Calculated properties

Within r²SCAN+U, monoclinic ZnVP$_2$O$_7$ (P2$_1$/c) is found to have a unit cell volume of 494.1 Å³, a number of atoms in the cell of 44 and a volume per atom of 11.23 Å³. tetragonal IrCuAl$_2$ (P4/mmm) was studied in PET-OMat-S (machine-learned potential), where its unit cell volume (4 atoms) equals 54.15 Å³. TaC2 (P6/mmm) was studied in PET-OMAD-S (machine-learned potential), where its unit cell volume (3 atoms) equals 26.54 Å³. hexagonal Tc$_3$MnRu$_3$B$_3$ (P6$_3$mc) was studied in DFT (PBEsol), where its unit cell volume equals 220.2 Å³ and its number of formula units Z equals 2. Within r2SCAN meta-GGA, cubic Li$_3$Al (Pm-3m) is found to have a unit cell volume of 69.40 Å³ and a number of formula units Z of 1. rhombohedral Pb$_2$SSe (R-3m) was studied in DFT (PBEsol), where its unit cell volume (hexagonal axes, 12 atoms) equals 323.3 Å³. Within DFT (PBE), rock salt ZrN (Fm-3m) is found to have a unit cell volume (8 atoms) of 97.94 Å³. Y4SiGeTe2 (Cmmm) was studied in DFT (PBEsol), where its unit cell volume equals 417.7 Å³ and its number of atoms in the cell equals 16. tetragonal BaAu$_2$Si$_2$ (I4/mmm) was studied in DFT (PBEsol), where its unit cell volume equals 206.0 Å³ and its number of atoms in the cell equals 10. Within PET-OMAD-S (machine-learned potential), cubic CaAu$_2$In (Fm-3m) is found to have a unit cell volume (Z = 4) of 327.8 Å³ and a volume per atom of 20.49 Å³. CoAg3Ti4 (C222) was studied in MACE-MPA-0 (machine-learned potential), where its unit cell volume (16 atoms) equals 262.2 Å³. Within r2SCAN meta-GGA, tetragonal ZrZn$_2$Si (P4/mmm) is found to have a unit cell volume (4 atoms) of 63.06 Å³. Within r2SCAN meta-GGA, monoclinic Al$_5$N$_2$As$_2$Sb (Cm) is found to have a unit cell volume of 350.7 Å³ and a number of atoms in the cell of 20. Within r2SCAN meta-GGA, SrTiO3 (R-3) is found to have a unit cell volume (hexagonal axes) of 396.6 Å³ and a number of formula units Z of 6. rhombohedral Cs$_3$C$_8$ (R-3m) was studied in r2SCAN meta-GGA, where its unit cell volume (hexagonal axes) equals 1007 Å³ and its number of formula units Z equals 3. Within r2SCAN meta-GGA, Li3Mn3Sn2 (Cmmm) is found to have a unit cell volume (32 atoms) of 546.2 Å³. Within r2SCAN meta-GGA, rhombohedral LaPt$_5$ (R3m) is found to have a unit cell volume (hexagonal axes, 18 atoms) of 328.7 Å³. rhombohedral AuAgNi$_2$In (R3m) was studied in r2SCAN meta-GGA, where its unit cell volume (hexagonal axes, Z = 3) equals 235.5 Å³ and its volume per atom equals 15.70 Å³. tetragonal TiTaVO$_6$ (P4$_2$nm) was studied in r²SCAN+U, where its unit cell volume equals 195.7 Å³ and its number of formula units Z equals 2. SnSi3 (P-4m2) was studied in DFT (PBEsol), where its unit cell volume (4 atoms) equals 92.87 Å³. Within r2SCAN meta-GGA, tetragonal Sr$_2$Pt$_4$AgSb$_3$ (P-4m2) is found to have a unit cell volume (Z = 1) of 227.6 Å³. Within r2SCAN meta-GGA, MgTiMoSe4 (Cm) is found to have a unit cell volume (14 atoms) of 281.7 Å³. MgHg3Te4 (P3m1) was studied in TM, where its unit cell volume equals 275.0 Å³ and its number of formula units Z equals 1. Within EAM (force field), NiCu3Al2 (Cmmm) (remark: doubtful: it relaxed to a cell whose proportions differ from the given one's by over 8%) is found to have a unit cell volume (Z = 2) of 163.1 Å³.